C$_{32}$H$_{22}$CuF$_2$N$_6$S$_4$ (space group C2/m); r²SCAN+rVV10; splitting between the top valence band and the next same-spin band 0.23 eV; E$_{VBM}$ − E$_{VBM}$(opposite spin) 0.16 eV
aluminium arsenate (space group P3$_1$21), (10$\bar{1}$1) surface, terminated by half a plane of Al, with AlO beneath, from the bulk band edges; HSE06 hybrid DFT; surface ionization energy 10.27 eV
MgAgInGa (space group R3m); r2SCAN meta-GGA; g(E$_F$) 0.26 per eV per atom
MgYAu$_2$Zn$_2$ (space group P$\bar{3}$m1); r²SCAN+D3(BJ)-ATM+SOC; formation energy per atom -0.63 eV/atom
LaRhSbO$_6$ (space group P312); r2SCAN meta-GGA; E$_{hull}$ 41 meV per atom; crystal binding energy relative to isolated atoms 5.22 eV/atom; mass density 6.14 g cm⁻³; E$_{form}$ (SOC) -1.995 eV/atom
hcp chromium monohydride; PBE0; Cr spin magnetic moment m$_s$ 3.08 μ_B
HoAlGe (space group Cmcm); r2SCAN meta-GGA (remark: metallic, and in good metals electrons carry most of the heat); B/G 1.43; longitudinal wave velocity 4.88 km/s; shear wave velocity 2.93 km/s; Debye sound velocity v$_D$ 3.25 km/s; Θ$_D$ 357 K; amorphous limit of the lattice thermal conductivity 0.82 W/m·K
K2PaSe3 (space group C2/m); r²SCAN+rVV10; E$_{hull}$ 0.0 meV per atom; crystal binding energy relative to isolated atoms 4.46 eV/atom; mass density 4.87 g cm⁻³; E$_{form}$ (SOC) -1.660 eV/atom
CoRh9Pt2 (space group P4/mmm); r2SCAN meta-GGA; plasma frequency ω$_p$ 6.12 eV; root mean square (RMS) electron velocity on the Fermi surface 4.07 ×10⁵ m/s; ρ·λ 5.83 ×10⁻¹⁶ Ω m²; ħω_p,min 5.66 eV; Drude plasma energy (maximum over directions) 6.34 eV; product of bulk resistivity and mean free path (ρ$_{0λ}$) along the optimal axis 5.45 ×10⁻¹⁶ Ω m²
Fe4Rh2Pd3 (space group P-3m1); r2SCAN meta-GGA; C$_{abs}$/V of a small sphere in water (400–700 nm) 12 μm²/μm³; C$_{abs}$/V of a small sphere in water (700–1350 nm) 4.7 μm²/μm³
indium bismuthide (space group P$\bar{6}$m2); DFT (PBEsol) (remark: doubtful: the k-mesh, or the interpolation on it, may be too coarse); density of electronic states g(E) within roughly 0.2 eV on either side of the Fermi level 0.543 states/eV per atom
Ti2ZnN (space group P63/mmc), neutral Zn vacancy, Zn-rich; r2SCAN meta-GGA; formation energy without structural relaxation 2.41 eV; ΔM$_{net}$ 0.0 μ_B